Computed values

Task: estimate the HSE06 result for La4Ni3PdO10 in #2.
Answer: theoretical density 7.031 g/cc, average nearest-neighbor distance 2.034 Å, lattice constant a 5.594 Å, cell length b 5.619 Å, length of lattice vector c 7.552 Å and ⟨d⟩ from the Pd site to its 4 NNs 1.996 Å

Task: estimate the r2SCAN+rVV10 result for a-Hf0.4Zr0.36Al0.24O1.663N0.145 (remark: a learned potential made the glass).
Answer: density (d) 6.790 g/cc, Young modulus 153.740 GPa, average coordination number of the cations 6.032, average bond length 2.072 Å and per-atom formation energy -3.411 eV/atom

Task: estimate the rev-vdW-DF2 result for TiPtO4 in #65.
Answer: theoretical density 7.849 g/cc, average nearest-neighbor distance 1.978 Å, lattice constant a 6.460 Å, cell length b 6.514 Å, length of lattice vector c 3.086 Å and minimum Pt–neighbor distance d_min 2.003 Å

Q: What does r2SCAN+rVV10 give for Cd2AuGaTe4 in #121?
A: The theoretical density is 6.51 g/cc, the energy relative to competing phases is 42 meV per atom and the E_coh per atom is 2.80 eV/atom.

Task: estimate the revTPSS result for MoMn4OsZn2C in Pmmm.
Answer: theoretical density 9.86 g/cc and density of states at the Fermi energy 0.75 per eV per atom

Task: estimate the r2SCAN result for Sc2Ag3 in I4/mmm.
Answer: theoretical density 7.17 g/cc, E_coh per atom 3.59 eV/atom and density of states at the Fermi energy 0.622 per eV per atom

Q: What does r2SCAN+rVV10 give for Sc2N in #166?
A: The theoretical density is 3.63 g/cc, the E_coh per atom is 5.87 eV/atom and the density of states at the Fermi energy is 0.741 per eV per atom.

Q: What does r2SCAN+rVV10 give for tritin tetroxide (Sn3O4) in #14?
A: The theoretical density is 6.18 g/cc and the E_coh per atom is 4.76 eV/atom.

Q: What does r2SCAN+rVV10 give for a-As26In12Te62 (remark: a learned potential made the glass)?
A: The mass per unit volume is 5.55 g/cc.

Task: estimate the r2SCAN+rVV10 result for amorphous 70La2O3–30Ta2O5 (mol%) (remark: a learned potential made the glass).
Answer: mass per unit volume 7.01 g/cc

Q: What does r2SCAN+rVV10 give for amorphous 50ZnO–26GeO2–24SiO2 (mol%) (remark: a learned potential made the glass)?
A: The mass per unit volume is 4.38 g/cc.

Q: What does r2SCAN+U give for Lu7BiMo4O24 in #5?
A: The theoretical density is 8.22 g/cc and the energy relative to competing phases is 14 meV per atom.